DFT results

When hexagonal KNiSe [P6_3/mmc] is calculated with PBEsol (remark: the magnetic order is undecided), the magnetic moment is 0.00 μB/formula unit.